First-principles data

| Crystal | Symmetry | Case | measured | Theory | Remark | Result |
|---|---|---|---|---|---|---|
| ScCrRh6 | P4/mmm | - | - | r2SCAN + spin-orbit coupling | - | mL(Sc) with spins along the c direction -0.002 Bohr magnetons; m_orb(Sc) for M ∥ a -0.003 Bohr magnetons |
| tetragonal AgBiCr2O8 | I-4 | - | - | r2SCAN | - | band gap pressure coefficient -13.4 meV/GPa; computed change in band gap per unit volumetric strain 1.31 eV; computed volume deformation potential of the minimum direct band gap 1.26 eV; modulus of hydrostatic compression 97.6 GPa |
| C18H14BrN3O2S | P-1 | - | - | r2SCAN+rVV10 shifted to the HSE06 gap | - | refractive index extrapolated to infinite wavelength 1.90; ε∞ 3.60; refractive index at a wavelength of 589 nm 2.02; long-wavelength Δn 0.669; birefringence at a wavelength of 589 nm 0.886; photon energy at which the direct absorption coefficient reaches 1 μm⁻¹ 3.16 eV |
| monoclinic Fe3MnTe4 | Cm | - | - | r2SCAN | - | zz component of the Mn electric-field-gradient tensor in its principal axis system 2.07 ×10²¹ V/m²; asymmetry parameter η of the Mn EFG tensor 0.23; size of the Mn NMR quadrupolar coupling CQ 16.5 MHz; frequency of the uppermost Mn NQR line 4.90 MHz |
| ilmenite sodium bismuthate | - | r2SCAN-optimized structure | band gap 2.62 eV | r2SCAN with independent particles and HSE06's gap, where absorption reaches 1 per μm | by direct transitions alone, 0.22 eV above the indirect gap | computed opt. band gap 2.86 eV |
| hexagonal InMo3Te3 | P63/m | (10-10) surface | - | RPBE | relaxed again to a volume 10% larger than its try's | energy of nitrogen adsorption with the revised Perdew–Burke–Ernzerhof (RPBE) functional 1.34 eV |
| Sr2CaBN3 | P4/mmm | - | - | r2SCAN | - | root mean square atomic displacement (Sr, ∥ c, 298 K) 0.088 angstrom; root-mean-square displacement of strontium perpendicular to the c axis at 298 K 0.086 angstrom; root mean square atomic displacement (Ca, ∥ c, 298 K) 0.131 angstrom; root-mean-square displacement of calcium perpendicular to the c axis at 298 K 0.107 angstrom; root mean square atomic displacement (B, ∥ c, 298 K) 0.153 angstrom; root-mean-square displacement of boron perpendicular to the c axis at 298 K 0.082 angstrom |
| GeS monolayer supported on AuIn2 (111) | - | - | - | r2SCAN+rVV10 with HSE06 band edges | this method failed a lab check: a barrier's change between two contacts, against spectra | ΦBn 0.85 eV; ΦBp 1.549 eV |
| orthorhombic B2CoW2 | Immm | - | - | r2SCAN | - | mean phonon frequency ⟨ω⟩ for W atoms 165 1/cm; mean phonon frequency ⟨ω⟩ for Co atoms 256 1/cm; mean phonon frequency ⟨ω⟩ for B atoms 565 1/cm |
| monoclinic AlGa3Zn2 | P21/m | - | - | r2SCAN | - | R at λ = 450 nm 77 %; R at λ = 550 nm 74 %; R at λ = 633 nm 73 %; R at λ = 650 nm 73 % |
| Ti2Ru3Sb2 | R3m | - | - | HSE06 | - | unit-cell edge length a 4.351 angstrom; c lattice constant 21.14 angstrom; calculated density 9.235 g/cm3; nearest-neighbor distance averaged over all atoms 2.626 angstrom |
| RbNaTcCl6 | P-31c | - | - | r2SCAN+rVV10 | - | formation energy from the elements -1.60 eV per atom |
| monoclinic O6PtRb2Tl2 | C2/m | - | - | r2SCAN | - | hole effective mass along [010] 1.4 m_0; hole mass 7° off the a-axis 3.2 m_0; hole effective mass at 7° from the c* axis 10 m_0 |
| orthorhombic Al5Zn3 | Cmmm | - | - | PBEsol | - | lowest zone-center optical phonon frequency (negative if imaginary) 84.64 1/cm; dimensionless electron–phonon coupling λel-ph 0.502; electron mean free path at 300 K 14.69 nm |
| interface of MgS0.9375Se0.0625 with Zn0.8125Cd0.1875S0.3125Se0.6875, strained to GaAs (001) | - | - | - | HSE06 + spin-orbit coupling | - | CBO (Zn0.8125Cd0.1875S0.3125Se0.6875 relative to MgS0.9375Se0.0625) -0.740 eV; VBO (MgS0.9375Se0.0625 relative to Zn0.8125Cd0.1875S0.3125Se0.6875) -1.319 eV; computed band gap of MgS0.9375Se0.0625 4.348 eV; computed band gap of Zn0.8125Cd0.1875S0.3125Se0.6875 2.289 eV |
| α-BiB3O6 | C2 | - | - | r2SCAN | - | NN B–O separation 1.34 angstrom; NN Bi–O separation 2.11 angstrom |
| C8H9NOS | P-1 | - | - | G0W0+BSE | - | electron–hole binding energy of the lowest direct excitonic state 2.058 eV; energy of the lowest optically active exciton 4.873 eV; real part of the complex refractive index at 589 nm with excitonic effects 1.783 |
| orthorhombic aluminum vanadate | Cmm2 | - | - | DD-RSH-CAM | - | computed difference between the lowest direct and fundamental band gaps (E_dir − Eg) in DD-RSH-CAM 0.06 eV |
| tetragonal Cu2MnS4Sb | I-42m | - | - | r2SCAN | has imaginary modes | minimum phonon frequency (negative if imaginary) -25 1/cm |
| SbBN2 | P-4m2 | - | - | HSEsol | - | computed band-gap energy 0.00 eV |
| monoclinic C4H12AgNSe5 | Cc | - | - | r2SCAN+rVV10 | - | calculated density 3.08 g/cm3 |
| monoclinic AgCrO6Te | Cc | - | - | r2SCAN | - | mean on-site interatomic force constant (IFC) for Ag 131 N/m; mean on-site interatomic force constant (IFC) for Cr 411 N/m; mean on-site interatomic force constant (IFC) for Te 632 N/m; mean on-site interatomic force constant (IFC) for O 224 N/m |
| rhombohedral As2BaGa2O7 | R32 | - | - | r2SCAN | - | centre wavenumber of the strongest Raman band 621 1/cm; percentage share of the strongest Raman line in the spectrum's area 32; absolute Raman scattering efficiency of the strongest line 77 ×10⁻⁹ per cm per sr; combined scattering efficiency of all Raman-active modes 240 ×10⁻⁹ per cm per sr; average electronic contribution to the dielectric constant 3.04 |
| cubic Fe2InNb | Fm-3m | (110) in-plane biaxial strain of +2%, no out-of-plane cell relaxation | - | revTPSS | - | average DOS within approximately ±0.2 eV of the Fermi level 0.261 states/eV per atom; average vF 1.358 10⁵ m/s; strain energy 15.62 meV/atom; mean in-plane stress σ∥ (positive = tensile) 9.168 GPa |